Calculated properties

In4MnCuS8 (space group R3m), T/K = 600 by r²SCAN → frequency below which heat is carried in 100 nm grains (50%) 43 cm-1, frequency below which heat is carried in 100 nm grains (90%) 116 cm-1
Zn2PbRb3F9 (space group P-3m1) by r²SCAN → distance to the next valence band 1.43 eV
HfSi2 on AlGaSb2(001) by r2SCAN with HSE06 band edges (remark: this method failed a lab check: a barrier's change between two contacts on one III–V crystal; this method failed a lab check: a barrier's change between two nitrides or other such compounds on Si or Ge) → electron barrier 0.796 eV, hole barrier 0.0515 eV
Ta3TiC (space group P4/nmm) by r²SCAN → theoretical band gap 0.00 eV
Fm-3m YN(100) on F-43m ZnSe(100) by r2SCAN+rVV10 with HSE06 band edges → valence offset (film less substrate) -0.14 eV, conduction offset (film less substrate) -1.41 eV
cubic CdO2 (space group Pa-3) by r²SCAN → energy of formation -0.67 eV per atom
C13H13N3O3 (space group P2_1) by r2SCAN+rVV10 → nearest neighbours (H–N) 1.02 Å, nearest neighbours (H–O) 1.03 Å, nearest neighbours (C–H) 1.08 Å, nearest neighbours (C–O) 1.23 Å, nearest neighbours (C–N) 1.33 Å, nearest neighbours (C–C) 1.39 Å
ilmenite-type ZnSiO3 (space group R-3) by G0W0 with the Bethe-Salpeter equation (from r2SCAN) → energy of the lowest direct exciton by G0W0 and the Bethe-Salpeter equation 6.73 eV, theoretical binding energy of the exciton that the optical gap counts 0.38 eV
W2Ti (space group I4/mmm) by RPA@r2SCAN → energy of formation 0.01 eV per atom
Mo3CsO8 (space group P-3m1) by r2SCAN+U → energy above hull 0.0 meV/atom, density 3.83 g/cm³
Y3AsO6 (space group R-3) by GGA-PBEsol → bulk modulus 148 GPa
a-Ge0.9Ti0.1O2 deposited on GaN by r2SCAN with hybrid band edges (remark: a learned potential made the glass) → hole barrier 2.372 eV
Y6Ge3Se2S (space group C2/m) by r²SCAN → states at the Fermi level 0.14 per eV per atom
NiRh3Pt12 (space group P4/mmm) by r²SCAN → log moment slope with log volume 6.64, hydrostatic bulk modulus 250 GPa
NiHf4Ta5 (space group P4/mmm) by GGA-PBEsol → density of states within about 0.2 eV of the Fermi level 1.206 states/eV per atom
ZrSc2N3 (space group I4/mmm) by SevenNet-l3i5 (machine-learned potential) → lowest optical phonon at the zone centre (negative if imaginary) 171.0 cm⁻¹